First-principles data

[r2SCAN+rVV10] ordered CdSe0.75S0.25 (Pmn21, orthorhombic): energy above the convex hull = 2 meV/atom, E_coh = 2.80 eV/atom, theoretical density = 5.42 g/cm^3